## Cs2NaMnI6 (P-3m1)
HSE06 hybrid DFT results
largest sphere-integrated Mn moment magnitude: 4.42 μB

## Rb$_{3}$NaIr$_{2}$O$_{8}$ (C2/m)
HSE06 hybrid DFT results
largest sphere-integrated Ir moment magnitude: 0.33 μB
largest sphere-integrated O moment magnitude: 0.16 μB

## W$_{3}$O$_{8}$ (Cmmm)
HSE06 hybrid DFT results
largest sphere-integrated W moment magnitude: 0.45 μB

## Sr$_{2}$RuTaO$_{6}$ (C2/m)
HSE06 hybrid DFT results
largest sphere-integrated Ru moment magnitude: 0.63 μB

## NiPO4 (Pna21)
HSE06 hybrid DFT results
largest sphere-integrated Ni moment magnitude: 2.08 μB
largest sphere-integrated O moment magnitude: 0.14 μB

## sillenite Bi$_{25}$FeO$_{40}$ (P23)
HSE06 hybrid DFT results
largest sphere-integrated Fe moment magnitude: 3.81 μB
largest sphere-integrated O moment magnitude: 0.16 μB

## Ba4YCo3O12 (Cm)
HSE06 hybrid DFT results
largest sphere-integrated Co moment magnitude: 1.68 μB
largest sphere-integrated O moment magnitude: 0.18 μB

## BaInOsO$_{6}$ (P312)
HSE06 hybrid DFT results
largest sphere-integrated Os moment magnitude: 0.43 μB